DFT results

When La2PtNiB2N2 (P-4m2) is calculated with HSE06 hybrid DFT, the unit-cell volume (8 atoms) is 108.8 Å³ and the volume per atom is 13.60 Å³.
We ran MACE-MPA-0 (machine-learned potential) on Ti$_{3}$CN$_{2}$ (I4/mmm, no. 139) and found that its cell volume V (12 atoms) is 117.2 Å³.